Calculated properties

r2SCAN shifted to the HSE06 gap run on K2Cu3PdF12 in C2 finished: optical absorption edge at 1 μm⁻¹ (direct transitions only) = 3.17 eV, calculated energy difference ΔE (absorption onset minus band gap) = 0.00 eV, optical absorption edge at 10 μm⁻¹ (direct transitions only) = 3.18 eV, optical absorption coefficient for vertical transitions at a wavelength of 589 nm = 0.00 per μm, ideal solar cell efficiency for a 0.5 μm thick absorber with direct absorption only = 2.9 %
r2SCAN meta-GGA run on HfZrMnSi2 (hafnium zirconium manganese silicide) in C2/m finished: magnetic moment = 0.0 μB per atom
r2SCAN+U run on Rb2NiO2 (rubidium nickel oxide) in I4/mmm finished: electron effective mass m* = 13.00 m0
r2SCAN meta-GGA run on La-Ni-Cu compound La2NiCu5 in Cmcm finished: calculated energy gap = 0.0 eV
r2SCAN+rVV10 run on C25H20Cl4O8S4Si in I-4 finished: hull distance = 398 meV/atom, cohesive energy (E_coh) = 4.78 eV/atom, crystal density = 1.68 g/cm^3
r2SCAN+SOC run on Fe2NiPt3 in P4/mmm finished: anisotropy constant K = 4.80 MJ/m³, MAE = 0.82 meV per magnetic atom, anisotropy field = 9.9 T, magnetic hardness parameter √(K/(μ₀M_s²)) = 2.02, theoretical maximum energy product = 293 kJ/m³, total spin magnetisation (μ₀M_spin) = 1.21 T
r2SCAN+rVV10 run on Tl4HgF4 (thallium mercury fluoride) in I4/m finished: formation enthalpy = -1.6 eV/atom
r2SCAN meta-GGA run on BaNiSe2 (barium nickel selenide) in P4/nmm finished: Weiss temperature = -276 K
r2SCAN+rVV10 shifted to the HSE06 gap run on Sn3S2I2 in C2/m finished: refractive index extrapolated to infinite wavelength = 3.05, ε_∞ = 9.33, index of refraction n for 589 nm light = 3.76, long-wavelength birefringence = 0.067, refractive-index anisotropy at 589 nm = 0.456, optical absorption edge at 1 μm⁻¹ (direct transitions only) = 1.57 eV
r2SCAN+rVV10 run on amorphous Sn0.63In0.24Ga0.13Ox (remark: a learned potential made the glass) finished: isochoric specific heat capacity from harmonic phonons at 500 K = 0.447 J/g·K, isochoric specific heat capacity from harmonic phonons at 600 K = 0.462 J/g·K
r2SCAN+DMFT at 600 K with a fixed double counting run on MnFe5 in P6/mmm, double counting: fixed, bands: r2scan, kelvin: 600 finished: proportion of states on the magnetic ions at the poorer edge of the DMFT band gap, defined as 0 if the gap is absent or set by a broad band = 0.00 %, DMFT lasting moment m averaged over the Mn sites = 3.89 μB
r2SCAN shifted to the HSE06 gap+SOC run on RbBiSe2 (rubidium bismuth selenide) in R-3m finished: refractive index extrapolated to infinite wavelength = 3.10, ε_∞ = 9.60, index of refraction n for 589 nm light = 3.67, long-wavelength birefringence = 0.407, refractive-index anisotropy at 589 nm = 0.644, optical absorption edge at 1 μm⁻¹ (direct transitions only) = 1.58 eV
r2SCAN meta-GGA run on Ba-Sn-Bi compound BaSn4Bi in Immm finished: spectral extent of optical hyperbolicity = 0.00 eV, average interband contribution to Im(ε) in the 800–2500 nm range = 44
r2SCAN meta-GGA run on Sr-Ca-Ag compound Sr3Ca4Ag4 in Immm finished: silver 4d occupation number per atom = 9.9, occupied Ag 4d band center relative to the Fermi level = -5.01 eV
r2SCAN+rVV10 run on R3m NiS(11-20) on P-421m BaTe3(100) finished: shortest interatomic distance across the interface = 2.57 Å, interface dipole potential step ΔV = 0.823 eV
optB88-vdW run on Ga2Al6N4Sb3As in Cm, ε = +4.5% along [010], all other strain components zero finished: calculated energy gap = 0.0 eV
r2SCAN+rVV10 run on P-3m1 HfTe2(0001) on I4/mcm Nb5Ge3(110) finished: ideal work of separation = 1.31 J/m^2, shortest interatomic distance across the interface = 2.69 Å, Φ(HfTe2) − Φ(Nb5Ge3) = 0.95 eV
r2SCAN meta-GGA run on Ca-Pt-Al compound CaPt4Al6 in P-6m2 finished: (ρλ)_max (worst transport axis) = 18.3 ×10⁻¹⁶ Ω m²
r2SCAN meta-GGA run on BaSrGe3 (barium strontium germanide) in Cmcm finished: ε_1 at 633 nm = -0.37, ε_2 at 633 nm = 11
HSE06 hybrid DFT run on InGaAlN3 (indium gallium aluminum nitride) in Cc, point defect Cd_In, on 1 of 6 sublattice sites finished: calculated largest gap near E_F = 2.278 eV, total spin moment m_s of the cell = 1 μB, maximum local spin moment = 0.336 μB
r2SCAN+rVV10 shifted to the HSE06 gap run on Sr3Al2P4 (strontium aluminum phosphide) in Pnnm finished: refractive index extrapolated to infinite wavelength = 2.71, ε_∞ = 7.35, index of refraction n for 589 nm light = 3.03, long-wavelength birefringence = 0.057, refractive-index anisotropy at 589 nm = 0.008, optical absorption edge at 1 μm⁻¹ (direct transitions only) = 1.86 eV
r2SCAN meta-GGA run on Sc-Ni-Ir compound Sc3NiIr in Pmmn, 193Ir Mössbauer parameters finished: δ_IS (Ir, rel. to Ir metal) = 2.21 mm/s
r2SCAN with HSE06 band edges run on HgBeSe2 (mercury beryllium selenide) in I-42d, point defect Li_Hg, under the most favorable growth conditions for the defect (remark: further charges may be stable) finished: ΔH_f (E_F = E_VBM + E_g/2) = -0.13 eV
r2SCAN+SOC run on LaGa3(BO3)4 in R32, n-type carriers finished: peak relaxation-time-normalized power factor at 300 K = 7.2 ×10¹⁰ W/(m K² s), peak relaxation-time-normalized power factor at 600 K = 8.6 ×10¹⁰ W/(m K² s), peak relaxation-time-normalized power factor at 900 K = 7.7 ×10¹⁰ W/(m K² s)